Q: What does r²SCAN give for As4Cd2Cu2Sr3 (P-3m1)?
A: The cell volume V is 262.1 Å³ and the number of atoms in the cell is 11.

Q: What does PET-MAD-S 1.6 (machine-learned potential) give for tetragonal potassium hexabromotellurate(IV)?
A: The cell volume V is 616.0 Å³ and the number of atoms in the cell is 18.

Task: estimate the GGA-PBE result for Ag4MgSn (F-43m).
Answer: cell volume V (24 atoms) 484.4 Å³

Task: estimate the r2SCAN+U result for MnO5V2 (P-1).
Answer: cell volume V 167.8 Å³, number of atoms in the cell 16 and volume per atom 10.49 Å³